Simulation summary

## xenotime-type scandium(III) phosphate, Mg atom occupying a Sc lattice site (Mg_Sc)
r²SCAN with HSE06 band edges results
remark: further charges may be stable
zero phonon line (electron capture at charge 0): 5.68 eV
relaxation energy (electron capture at charge 0): 1.11 eV
mean phonon energy (electron capture at charge 0): 78 meV
lower bound on the Huang Rhys factor (electron capture at charge 0): 14.3
classical barrier to nonradiative capture (electron capture at charge 0): 4.69 eV
emission peak if radiative (electron capture at charge 0): 4.57 eV

## caesium hexachlorogermanate (Fm-3m), Sb atom occupying a Ge lattice site (Sb_Ge)
r²SCAN+rVV10 with HSE06 band edges results
zero phonon line (hole capture at charge 0): 1.81 eV
mean phonon energy (hole capture at charge 0): 30 meV

## potassium lanthanum sulfide (R-3m), S vacancy (V_S)
r²SCAN+rVV10 with HSE06 band edges results
remark: further charges may be stable
zero phonon line (hole capture at charge +1): 2.02 eV
relaxation energy (hole capture at charge +1): 0.67 eV
mean phonon energy (hole capture at charge +1): 23 meV
lower bound on the Huang Rhys factor (hole capture at charge +1): 29.4
classical barrier to nonradiative capture (hole capture at charge +1): 0.69 eV
emission peak if radiative (hole capture at charge +1): 1.36 eV

## O4 Sc1 Y1 (Cm), F atom occupying an O lattice site (F_O), Wyck. 2a, frac. coords. 0.59 0 0.76
r²SCAN with HSE06 band edges results
zero phonon line (electron capture at charge 0): 3.47 eV
relaxation energy (electron capture at charge 0): 1.42 eV
mean phonon energy (electron capture at charge 0): 57 meV
lower bound on the Huang Rhys factor (electron capture at charge 0): 24.8
classical barrier to nonradiative capture (electron capture at charge 0): 0.74 eV
emission peak if radiative (electron capture at charge 0): 2.05 eV

## layered perovskite lanthanum dititanate (P21), O vacancy (V_O), Wyck. 2a, frac. coords. 0.4 0.76 0.06
DD-RSH-CAM results
remark: further charges may be stable
zero phonon line (hole capture at charge +1): 4.30 eV
relaxation energy (hole capture at charge +1): 1.29 eV
mean phonon energy (hole capture at charge +1): 73 meV
lower bound on the Huang Rhys factor (hole capture at charge +1): 17.6
classical barrier to nonradiative capture (hole capture at charge +1): 1.76 eV
emission peak if radiative (hole capture at charge +1): 3.01 eV

## Ga3 In1 O6 (Cm), N atom occupying an O lattice site (N_O), Wyck. 2a, frac. coords. 0.31 0 0.41
r²SCAN with HSE06 band edges results
remark: The perfect crystal gains by a distortion that a defect or a carrier set off in another calculation, so it is probably unstable at 0 K, and these numbers are for the undistorted form
zero phonon line (electron capture at charge 0): 2.15 eV
relaxation energy (electron capture at charge 0): 0.99 eV
mean phonon energy (electron capture at charge 0): 54 meV
lower bound on the Huang Rhys factor (electron capture at charge 0): 18.2
classical barrier to nonradiative capture (electron capture at charge 0): 0.34 eV
emission peak if radiative (electron capture at charge 0): 1.16 eV

## zincospiroffite (Zn2Te3O8), Sm atom occupying a Te lattice site (Sm_Te), 8f (0.14, 0.2, 0.05)
r²SCAN with HSE06 band edges results
remark: further charges may be stable
zero phonon line (electron capture at charge 0): 3.38 eV
relaxation energy (electron capture at charge 0): 1.10 eV
mean phonon energy (electron capture at charge 0): 41 meV
lower bound on the Huang Rhys factor (electron capture at charge 0): 27.2
classical barrier to nonradiative capture (electron capture at charge 0): 1.17 eV
emission peak if radiative (electron capture at charge 0): 2.27 eV

## hafnium(IV) oxide (Pca21), La atom occupying a Hf lattice site (La_Hf)
HSE results
zero phonon line (electron capture at charge 0): 5.36 eV
relaxation energy (electron capture at charge 0): 1.49 eV
mean phonon energy (electron capture at charge 0): 71 meV
lower bound on the Huang Rhys factor (electron capture at charge 0): 21.0
classical barrier to nonradiative capture (electron capture at charge 0): 2.52 eV
emission peak if radiative (electron capture at charge 0): 3.87 eV

## O11 Ta2 W2 (R-3m), O vacancy (V_O), 18h site at (0.16, 0.84, 0.08)
r²SCAN+rVV10 with HSE06 band edges results
remark: further charges may be stable
zero phonon line (hole capture at charge 0): 3.19 eV
relaxation energy (hole capture at charge 0): 1.27 eV
mean phonon energy (hole capture at charge 0): 48 meV
classical barrier to nonradiative capture (hole capture at charge 0): 0.73 eV
emission peak if radiative (hole capture at charge 0): 1.93 eV
emission width at 300 K (hole capture at charge 0): 0.68 eV

## Ag1 Cd1 Cu1 Se4 Si1 (I-4), Cr atom occupying a Cu lattice site (Cr_Cu)
r²SCAN with HSE06 band edges results
remark: further charges may be stable
zero phonon line (hole capture at charge 0): 0.95 eV
relaxation energy (hole capture at charge 0): 0.13 eV
emission peak if radiative (hole capture at charge 0): 0.82 eV
emission width at 300 K (hole capture at charge 0): 0.19 eV

## In1 Si1 Te3 (C2/m), In vacancy (V_In)
r²SCAN+rVV10 with HSE06 band edges results
remark: further charges may be stable
zero phonon line (hole capture at charge 0): 0.58 eV
relaxation energy (hole capture at charge 0): 0.27 eV
mean phonon energy (hole capture at charge 0): 14 meV
lower bound on the Huang Rhys factor (hole capture at charge 0): 19.4
classical barrier to nonradiative capture (hole capture at charge 0): 0.09 eV
emission peak if radiative (hole capture at charge 0): 0.31 eV

## alpha-sodium metathioantimonite, Te atom occupying a Sb lattice site (Te_Sb)
r²SCAN with HSE06 band edges results
zero phonon line (hole capture at charge 0): 0.79 eV
relaxation energy (hole capture at charge 0): 0.76 eV
mean phonon energy (hole capture at charge 0): 19 meV
lower bound on the Huang Rhys factor (hole capture at charge 0): 40.0
classical barrier to nonradiative capture (hole capture at charge 0): 0.00 eV

## Bi2Ge3O9 (P63/m), Sn on Bi's site
r²SCAN with HSE06 band edges results
zero phonon line (electron capture at charge 0): 2.29 eV
relaxation energy (electron capture at charge 0): 0.97 eV
mean phonon energy (electron capture at charge 0): 53 meV
lower bound on the Huang Rhys factor (electron capture at charge 0): 18.3
classical barrier to nonradiative capture (electron capture at charge 0): 0.45 eV
emission peak if radiative (electron capture at charge 0): 1.32 eV

## Ca2Ge7O16 (P-4b2), O vacancy, site 8i at 0.0 0.38 0.25
r²SCAN with HSE06 band edges results
remark: further charges may be stable
zero phonon line (electron capture at charge +1): 2.61 eV
relaxation energy (electron capture at charge +1): 1.38 eV
mean phonon energy (electron capture at charge +1): 53 meV
lower bound on the Huang Rhys factor (electron capture at charge +1): 26.3
classical barrier to nonradiative capture (electron capture at charge +1): 0.27 eV
emission peak if radiative (electron capture at charge +1): 1.23 eV

## CaMg3(CO3)4 (R32), O vacancy, site 18f at 0.01 0.21 0.18
r²SCAN with HSE06 band edges results
remark: further charges may be stable
zero phonon line (electron capture at charge +2): 4.45 eV
relaxation energy (electron capture at charge +2): 3.07 eV
mean phonon energy (electron capture at charge +2): 63 meV
lower bound on the Huang Rhys factor (electron capture at charge +2): 48.7
classical barrier to nonradiative capture (electron capture at charge +2): 0.16 eV
emission peak if radiative (electron capture at charge +2): 1.39 eV

## magnesium ditantalate (Pbcn), Al atom occupying a Mg lattice site (Al_Mg)
r²SCAN with HSE06 band edges results
remark: further charges may be stable
zero phonon line (hole capture at charge 0): 4.82 eV
relaxation energy (hole capture at charge 0): 1.09 eV
mean phonon energy (hole capture at charge 0): 72 meV
lower bound on the Huang Rhys factor (hole capture at charge 0): 15.1
classical barrier to nonradiative capture (hole capture at charge 0): 3.18 eV
emission peak if radiative (hole capture at charge 0): 3.73 eV

## NdMoO4Br (P-1), F on O's site, site 2i at 0.19 0.43 0.7
r²SCAN with HSE06 band edges results
remark: further charges may be stable
zero phonon line (hole capture at charge 0): 2.08 eV
relaxation energy (hole capture at charge 0): 1.26 eV
mean phonon energy (hole capture at charge 0): 60 meV
classical barrier to nonradiative capture (hole capture at charge 0): 0.13 eV
emission peak if radiative (hole capture at charge 0): 0.82 eV
emission width at 300 K (hole capture at charge 0): 0.72 eV

## Ga1 Nb1 O6 Sr2 (I4/m), Pr atom occupying a Sr lattice site (Pr_Sr)
r²SCAN with HSE06 band edges results
remark: further charges may be stable
zero phonon line (hole capture at charge 0): 4.22 eV
relaxation energy (hole capture at charge 0): 0.89 eV
mean phonon energy (hole capture at charge 0): 81 meV
lower bound on the Huang Rhys factor (hole capture at charge 0): 11.0
classical barrier to nonradiative capture (hole capture at charge 0): 3.13 eV
emission peak if radiative (hole capture at charge 0): 3.33 eV

## CuMg2AlSe4 (I-42m), Mg on Al's site
r²SCAN with HSE06 band edges results
remark: further charges may be stable
zero phonon line (electron capture at charge 0): 2.09 eV
relaxation energy (electron capture at charge 0): 0.14 eV
emission peak if radiative (electron capture at charge 0): 1.95 eV
emission width at 300 K (electron capture at charge 0): 0.20 eV

## Al2SiO5 (Pnnm), Al vacancy, site 4e at 0 0 0.24
r²SCAN with HSE06 band edges results
zero phonon line (electron capture at charge -2): 2.54 eV
relaxation energy (electron capture at charge -2): 1.47 eV
mean phonon energy (electron capture at charge -2): 80 meV
lower bound on the Huang Rhys factor (electron capture at charge -2): 18.3
classical barrier to nonradiative capture (electron capture at charge -2): 0.19 eV
emission peak if radiative (electron capture at charge -2): 1.07 eV

## Ba2Ti4O9F2 (C2/m), N on O's site, site 4i at 0.35 0 0.44
r²SCAN with HSE06 band edges results
zero phonon line (electron capture at charge 0): 2.16 eV
relaxation energy (electron capture at charge 0): 1.17 eV
mean phonon energy (electron capture at charge 0): 64 meV
lower bound on the Huang Rhys factor (electron capture at charge 0): 18.3
classical barrier to nonradiative capture (electron capture at charge 0): 0.21 eV
emission peak if radiative (electron capture at charge 0): 0.98 eV